First-principles data

CuCoRhF6 in Pc, No. 7 / r2SCAN+U / Cu 3d projected DOS at the Fermi level (states/eV per Cu atom) 2.44 / Co 3d projected DOS at the Fermi level (states/eV per Co atom) 0.029 / Rh 4d projected DOS at the Fermi level (states/eV per Rh atom) 0.45 / F 2p projected DOS at the Fermi level (states/eV per F atom) 0.087
Sc2Mg2CuAuZn2 in P-4m2, No. 115 / r²SCAN / Sc 3d projected DOS at the Fermi level (states/eV per Sc atom) 1.13 / Cu 3d projected DOS at the Fermi level (states/eV per Cu atom) 0.088 / Au 5d projected DOS at the Fermi level (states/eV per Au atom) 0.088 / Zn 3d projected DOS at the Fermi level (states/eV per Zn atom) 0.011